- La2Ni8AlSi (Immm): PBEsol+DMFT electronic heat capacity coefficient γ 22.99 mJ/(mol K²)
- GdFeSi (P4/nmm): PBEsol+DMFT electronic heat capacity coefficient γ 9.642 mJ/(mol K²)
- W2VS5Te (P3m1): PBEsol+DMFT electronic heat capacity coefficient γ 12.375 mJ/(mol K²)
- WRh2Cu (I4/mmm): PBEsol+DMFT electronic heat capacity coefficient γ 4.364 mJ/(mol K²)
- ordered Zr0.5Ti0.5AuAl (C2/m): PBEsol+DMFT electronic heat capacity coefficient γ 10.482 mJ/(mol K²)
- ordered VSe1.5Te0.5 (P-6m2): PBEsol+DMFT electronic heat capacity coefficient γ 17.865 mJ/(mol K²)
- Sc3CoAl3Sn2 (P-62m): PBEsol+DMFT electronic heat capacity coefficient γ 7.479 mJ/(mol K²)
- ordered Hf0.75Ti0.25P (P-6m2): PBEsol+DMFT electronic heat capacity coefficient γ 1.494 mJ/(mol K²)